DFT results

Compound & Symmetry & Method & Result \\
\hline
cubic AgS$_2$ & Pa-3 & DFT (r2SCAN) & cell volume (Z = 4) 238.1 Å³ \\
tetragonal AlPt$_2$Li & P4/mmm & DFT (r2SCAN) & cell volume 53.68 Å³; number of atoms in the cell 4 \\